Calculated properties

* Cu2SiS3 (space group Imm2): HSE06+SOC undoped conductivity over relaxation time (600 K) 0.00021 ×10¹⁸ per Ω m s, undoped conductivity over relaxation time (900 K) 0.014 ×10¹⁸ per Ω m s
* Ruddlesden–Popper Cs2SnI2Cl2: r2SCAN+SOC undoped conductivity over relaxation time (a, 900 K) 0.0011 ×10¹⁸ per Ω m s, undoped conductivity over relaxation time (c, 900 K) 1.1e-06 ×10¹⁸ per Ω m s
* Sn3SeS2 (space group P-3m1): HSE06+SOC undoped conductivity over relaxation time (a, 300 K) 0.51 ×10¹⁸ per Ω m s, undoped conductivity over relaxation time (a, 600 K) 4.7 ×10¹⁸ per Ω m s, undoped conductivity over relaxation time (a, 900 K) 11 ×10¹⁸ per Ω m s, undoped conductivity over relaxation time (c, 600 K) 4.7 ×10¹⁸ per Ω m s, undoped conductivity over relaxation time (c, 900 K) 11 ×10¹⁸ per Ω m s
* cubic rubidium lead trichloride: HSE06+SOC undoped conductivity over relaxation time (900 K) 0.00049 ×10¹⁸ per Ω m s
* Bi3InS6 (space group Cmc21): HSE06+SOC undoped conductivity over relaxation time (a, 900 K) 0.0022 ×10¹⁸ per Ω m s, undoped conductivity over relaxation time (b, 900 K) 0.0012 ×10¹⁸ per Ω m s, undoped conductivity over relaxation time (c, 900 K) 0.0020 ×10¹⁸ per Ω m s
* copper zinc tin sulfide (space group I-4): r2SCAN+SOC (remark: The undoped crystal's own electrons and holes change the coefficient by 10 μV/K or more up to 10¹⁸ per cm³ at 600 K and up to 10¹⁹ at 900 K, and the second set's often at heavier doping and lower temperature too. Those values, of which some even have their sign reversed, hang on the gap, and on giving electrons and holes the same relaxation time. r2SCAN usually makes a gap too narrow. HSE06 gives these bands a gap of 1.32 eV) undoped conductivity over relaxation time (a, 300 K) 0.00015 ×10¹⁸ per Ω m s, undoped conductivity over relaxation time (a, 600 K) 0.047 ×10¹⁸ per Ω m s, undoped conductivity over relaxation time (a, 900 K) 0.39 ×10¹⁸ per Ω m s, undoped conductivity over relaxation time (c, 300 K) 0.00016 ×10¹⁸ per Ω m s, undoped conductivity over relaxation time (c, 600 K) 0.047 ×10¹⁸ per Ω m s, undoped conductivity over relaxation time (c, 900 K) 0.38 ×10¹⁸ per Ω m s
* Ag2HgGeTe2S2 (space group C2): r2SCAN+SOC (remark: The undoped crystal's own electrons and holes change the coefficient by 10 μV/K or more up to 10¹⁹ per cm³ at 600 K and up to 10²⁰ at 900 K, and the second set's often at heavier doping and lower temperature too. Those values, of which some even have their sign reversed, hang on the gap, and on giving electrons and holes the same relaxation time. r2SCAN usually makes a gap too narrow. HSE06 gives these bands a gap of 0.75 eV) undoped conductivity over relaxation time (third, 300 K) 0.0013 ×10¹⁸ per Ω m s, undoped conductivity over relaxation time (third, 600 K) 0.11 ×10¹⁸ per Ω m s, undoped conductivity over relaxation time (third, 900 K) 0.67 ×10¹⁸ per Ω m s
* Bi2O2Se (space group C2/c): r2SCAN+SOC (remark: The undoped crystal's own electrons and holes change the coefficient by 10 μV/K or more up to 10¹⁸ per cm³ at 900 K, and the second set's often at heavier doping and lower temperature too. Those values hang on the gap, and on giving electrons and holes the same relaxation time. r2SCAN usually makes a gap too narrow. HSE06 gives these bands a gap of 1.41 eV) undoped conductivity over relaxation time (600 K) 0.00028 ×10¹⁸ per Ω m s, undoped conductivity over relaxation time (900 K) 0.018 ×10¹⁸ per Ω m s
* NiRhAs (space group P4/nmm): HSE06+SOC undoped conductivity over relaxation time (a, 300 K) 280 ×10¹⁸ per Ω m s, undoped conductivity over relaxation time (a, 600 K) 280 ×10¹⁸ per Ω m s, undoped conductivity over relaxation time (a, 900 K) 270 ×10¹⁸ per Ω m s, undoped conductivity over relaxation time (c, 300 K) 220 ×10¹⁸ per Ω m s, undoped conductivity over relaxation time (c, 600 K) 220 ×10¹⁸ per Ω m s, undoped conductivity over relaxation time (c, 900 K) 220 ×10¹⁸ per Ω m s
* BaVN2 (space group Cmce): r2SCAN+SOC (remark: The undoped crystal's own electrons and holes change the coefficient by 10 μV/K or more up to 10¹⁸ per cm³ at 300 K, up to 10²⁰ at 600 K and up to 10²¹ at 900 K, and the second set's often at heavier doping and lower temperature too. Those values, of which some even have their sign reversed, hang on the gap, and on giving electrons and holes the same relaxation time. r2SCAN usually makes a gap too narrow) undoped conductivity over relaxation time (300 K) 0.0076 ×10¹⁸ per Ω m s, undoped conductivity over relaxation time (600 K) 0.43 ×10¹⁸ per Ω m s, undoped conductivity over relaxation time (900 K) 1.9 ×10¹⁸ per Ω m s
* CdZnO2 (space group Pmn2_1): HSE06+SOC undoped conductivity over relaxation time (900 K) 0.0010 ×10¹⁸ per Ω m s
* Ba2Bi2O5 (space group P4/mmm): HSE06+SOC undoped conductivity over relaxation time (a, 300 K) 13 ×10¹⁸ per Ω m s, undoped conductivity over relaxation time (a, 600 K) 17 ×10¹⁸ per Ω m s, undoped conductivity over relaxation time (a, 900 K) 21 ×10¹⁸ per Ω m s, undoped conductivity over relaxation time (c, 300 K) 9.0 ×10¹⁸ per Ω m s, undoped conductivity over relaxation time (c, 600 K) 12 ×10¹⁸ per Ω m s, undoped conductivity over relaxation time (c, 900 K) 15 ×10¹⁸ per Ω m s
* diindium pentatelluride (space group I4/m): r2SCAN+SOC (remark: The undoped crystal's own electrons and holes change the coefficient by 10 μV/K or more up to 10¹⁸ per cm³ at 900 K, and the second set's often at heavier doping and lower temperature too. Those values hang on the gap, and on giving electrons and holes the same relaxation time. r2SCAN usually makes a gap too narrow. HSE06 gives these bands a gap of 1.45 eV) undoped conductivity over relaxation time (600 K) 0.00021 ×10¹⁸ per Ω m s, undoped conductivity over relaxation time (900 K) 0.017 ×10¹⁸ per Ω m s
* Ba2SnTe2S2 (space group P2_1/m): HSE06+SOC undoped conductivity over relaxation time (best conducting, 600 K) 2.1e-05 ×10¹⁸ per Ω m s, undoped conductivity over relaxation time (best conducting, 900 K) 0.0029 ×10¹⁸ per Ω m s, undoped conductivity over relaxation time (second, 600 K) 1.1e-05 ×10¹⁸ per Ω m s, undoped conductivity over relaxation time (second, 900 K) 0.0013 ×10¹⁸ per Ω m s, undoped conductivity over relaxation time (third, 600 K) 5.6e-06 ×10¹⁸ per Ω m s, undoped conductivity over relaxation time (third, 900 K) 0.00069 ×10¹⁸ per Ω m s
* HgGeSe (space group C2/m): r2SCAN+SOC (remark: The undoped crystal's own electrons and holes change the coefficient by 10 μV/K or more up to 10²⁰ per cm³ at 300 K, up to 10²⁰ at 600 K and up to 10²⁰ at 900 K, and the second set's often at heavier doping and lower temperature too. Those values, of which some even have their sign reversed, hang on the overlap, and on giving electrons and holes the same relaxation time. r2SCAN can close a real gap. HSE06 gives these bands no gap) undoped conductivity over relaxation time (best conducting, 300 K) 120 ×10¹⁸ per Ω m s, undoped conductivity over relaxation time (best conducting, 600 K) 120 ×10¹⁸ per Ω m s, undoped conductivity over relaxation time (best conducting, 900 K) 130 ×10¹⁸ per Ω m s, undoped conductivity over relaxation time (second, 300 K) 43 ×10¹⁸ per Ω m s, undoped conductivity over relaxation time (second, 600 K) 45 ×10¹⁸ per Ω m s, undoped conductivity over relaxation time (second, 900 K) 48 ×10¹⁸ per Ω m s
* AgCuIn2Se4 (space group I-4): r2SCAN+SOC (remark: The undoped crystal's own electrons and holes change the coefficient by 10 μV/K or more up to 10¹⁸ per cm³ at 300 K, up to 10¹⁹ at 600 K and up to 10²⁰ at 900 K, and the second set's often at heavier doping and lower temperature too. Those values, of which some even have their sign reversed, hang on the gap, and on giving electrons and holes the same relaxation time. r2SCAN usually makes a gap too narrow. HSE06 gives these bands a gap of 0.77 eV) undoped conductivity over relaxation time (a, 300 K) 0.12 ×10¹⁸ per Ω m s, undoped conductivity over relaxation time (a, 600 K) 0.79 ×10¹⁸ per Ω m s, undoped conductivity over relaxation time (a, 900 K) 1.9 ×10¹⁸ per Ω m s, undoped conductivity over relaxation time (c, 300 K) 0.13 ×10¹⁸ per Ω m s, undoped conductivity over relaxation time (c, 600 K) 0.82 ×10¹⁸ per Ω m s, undoped conductivity over relaxation time (c, 900 K) 2.0 ×10¹⁸ per Ω m s